Sc<sub>2</sub>Y<sub>2</sub>Sb<sub>3</sub>Te (No. 65); DFT-r2SCAN; volume of the conventional unit cell 446.3 Å³; number of atoms in the cell 16
Ga<sub>4</sub>RhRu<sub>2</sub>Y (No. 166); DFT-r2SCAN; volume of the conventional unit cell (hexagonal axes) 388.1 Å³; number of atoms in the cell 24; volume per atom 16.17 Å³
Y<sub>3</sub>GeN<sub>2</sub> (No. 194); DFT-r2SCAN; volume of the conventional unit cell 211.7 Å³; number of formula units Z 2
BiSnCu (No. 166); r2SCAN+D3(BJ); volume of the conventional unit cell (hexagonal axes, Z = 6) 429.9 Å³
OsAsP (No. 31); r2SCAN+rVV10; volume of the conventional unit cell (6 atoms) 94.68 Å³; volume per atom 15.78 Å³
Co<sub>7</sub>LuCa<sub>2</sub>P<sub>3</sub> (No. 119); DFT-PBEsol; volume of the conventional unit cell 361.1 Å³; number of atoms in the cell 26; volume per atom 13.89 Å³
Pd<sub>4</sub>SiGe<sub>3</sub> (No. 11); PET-OMat-S (machine-learned potential); volume of the conventional unit cell 259.8 Å³; number of formula units Z 2
AlGaCu<sub>2</sub>O<sub>4</sub> (No. 164); DFT-PBE; volume of the conventional unit cell 86.73 Å³; number of formula units Z 1